According to r2SCAN+rVV10, Cd1 Mg2 Se3 [Cmc2$_{1}$] has a density of 4.12 g/cm³, an energy above competing phases of 11 meV/atom and a cohesive energy of 3.38 eV/atom.
At the r²SCAN level, Mo4 V1 W4 [Fmmm] shows a states at Fermi level with spin-orbit coupling of 0.39 per eV per atom.